{"compound": "NiGe3P4", "space_group": "I-42m", "method": "r2SCAN", "unit cell volume [Å³]": 301.3, "number of formula units Z": 2, "volume per atom [Å³]": 18.83}
{"compound": "Cu2O (dicopper oxide)", "space_group": "Pn-3m", "method": "PBE+U", "volume of the conventional unit cell (Z = 2) [Å³]": 81.74}
{"compound": "Cu2CdGeTe3S", "space_group": "Cm", "method": "r2SCAN", "cell volume V [Å³]": 419.5, "number of atoms in the cell": 16}
{"compound": "RbMgCl3 (rubidium magnesium trichloride)", "space_group": "Pm-3m", "method": "r2SCAN+rVV10", "cell volume V [Å³]": 122.9, "number of atoms in the cell": 5}
{"compound": "Zr3W3Al2C4", "space_group": "P3m1", "method": "SCAN", "unit-cell volume (Z = 1) [Å³]": 163.2}
{"compound": "TaNi6Al", "space_group": "P4/mmm", "method": "BEEF-vdW", "volume of the unit cell (8 atoms) [Å³]": 95.77}
{"compound": "Sn2SiGe3", "space_group": "P3m1", "method": "r2SCAN", "conventional cell volume [Å³]": 313.9, "number of atoms in the cell": 12}
{"compound": "WRu2", "space_group": "Cmcm", "method": "r2SCAN", "cell volume V [Å³]": 171.6, "number of formula units Z": 4}
{"compound": "Y3TaO7", "space_group": "Cmme", "method": "MACE-MPA-0 (machine-learned potential)", "volume of the unit cell (Z = 4) [Å³]": 583.1}
{"compound": "hexagonal tungsten silicide", "space_group": "P6_222", "method": "PET-MAD-S 1.6 (machine-learned potential)", "unit cell volume (Z = 3) [Å³]": 119.3, "volume per atom [Å³]": 13.26}
{"compound": "KLiZnO2", "space_group": "C2/m", "method": "r2SCAN", "unit-cell volume [Å³]": 254.6, "number of formula units Z": 4}
{"compound": "HfZrAsP", "space_group": "P6_3mc", "method": "r2SCAN", "conventional cell volume [Å³]": 152.7, "number of formula units Z": 2}
{"compound": "Pb4MgSe2Te3", "space_group": "R3m", "method": "HSE06", "cell volume V (hexagonal axes, Z = 3) [Å³]": 920.2}
{"compound": "Au2InCuSb2", "space_group": "R3m", "method": "HSE06", "volume of the conventional unit cell (hexagonal axes) [Å³]": 413.2, "number of atoms in the cell": 18}
{"compound": "AgNS2O4F2", "space_group": "C2", "method": "r2SCAN", "volume of the conventional unit cell (Z = 2) [Å³]": 292.4}
{"compound": "Ga2Al3P3As2", "space_group": "Imm2", "method": "r2SCAN", "cell volume [Å³]": 427.0, "number of formula units Z": 2}